DFT results

Rb2CaMnF6 (Fm-3m) by r²SCAN+U → vibrational entropy (50 K) 42 J/(mol K), vibrational entropy (100 K) 121 J/(mol K), vibrational entropy (200 K) 245 J/(mol K), vibrational entropy (298 K) 331 J/(mol K), vibrational entropy (600 K) 497 J/(mol K), vibrational entropy (1000 K) 622 J/(mol K)
Cu2 Ga1 La1 O7 Sr2 (Ima2) by r²SCAN → isochoric heat capacity (50 K) 51 J/(mol K), isochoric heat capacity (100 K) 134 J/(mol K), isochoric heat capacity (200 K) 229 J/(mol K), isochoric heat capacity (298 K) 270 J/(mol K), isochoric heat capacity (600 K) 308 J/(mol K), isochoric heat capacity (1000 K) 318 J/(mol K)
O4 Sc1 V2 (I4₁/amd) by r²SCAN+U → energy above hull 27 meV/atom, states at Fermi level 0.14 per eV per atom, unenhanced Sommerfeld coefficient 2.38 mJ/(mol K²), density 4.41 g/cm³
Ge3 Zr5 (P6₃/mcm) by r²SCAN → heat capacity at constant pressure at 300 K 192.8 J/(mol K), specific heat at 300 K 0.286 J/(g K), electrons part of heat capacity 2.4 J/(mol K)
Hf3 Pd1 (P4/mmm) by r²SCAN → energy above hull 42 meV/atom, cohesive energy 6.14 eV/atom, states at Fermi level 0.87 per eV per atom, unenhanced Sommerfeld coefficient 8.20 mJ/(mol K²), density 13.37 g/cm³, formation energy with spin-orbit coupling -0.344 eV/atom
Au1 Ni1 (R-3m), lattice fixed to that of PtAu by PBEsol+DMFT → electronic heat capacity coefficient γ 53.18 mJ/(mol K²)
Al6 Ga2 Zr1 (C2/m) by r²SCAN → energy above hull 100 meV/atom, cohesive energy 3.81 eV/atom, states at Fermi level 0.34 per eV per atom, unenhanced Sommerfeld coefficient 7.11 mJ/(mol K²), density 4.28 g/cm³
Li1 Na2 Nb2 O6 Ta1 (R3m) by r²SCAN, harmonic, at constant volume → harmonic heat capacity at 298 K by r2SCAN 228 J/(mol K)